Computed values

According to DFT-r2SCAN, monoclinic SrCdP4O12 (space group #14) has an elastic stiffness constant C44 of 29.7 GPa, an elastic stiffness constant C55 of 25.1 GPa, an elastic stiffness constant C66 of 33.4 GPa, an elastic stiffness constant C15 of -2.7 GPa, an elastic stiffness constant C25 of 5.2 GPa and an elastic stiffness constant C35 of 0.8 GPa.

According to r2SCAN+rVV10, cubic Rb2NaTmCl6 (space group #225) has a main component Vzz of the EFG tensor at Rb of 0.00 ×10²¹ V/m², a main component Vzz of the EFG tensor at Na of 0.00 ×10²¹ V/m², a main component Vzz of the EFG tensor at Tm of 0.00 ×10²¹ V/m², a main component Vzz of the EFG tensor at Cl of 2.90 ×10²¹ V/m², an EFG asymmetry parameter η at the Cl site of 0.00 and an absolute value of eQV_zz/h at the chlorine nucleus of 5.74 MHz.

At the r2SCAN with HSE06's shift level, melt-quenched amorphous Sb0.43Te0.32Ge0.25 (remark: a learned potential made the glass; this method failed a lab check: Tauc gap, between like materials) shows a theoretical Tauc gap of 0.232 eV.

At the DFT-HSE06 level, tetragonal CuGa2AsSe2 (space group #119) shows a theoretical bandgap energy of 0.94 eV.